Calculated properties

Within r2SCAN, K2BC3N3 (space group Fdd2) is found to have a magnetic moment of 0.00 μB per formula unit.
Within r2SCAN, Ta8AlY7Sr16O48 (space group I4/m) is found to have a total magnetic moment per formula unit of 0.00 μB.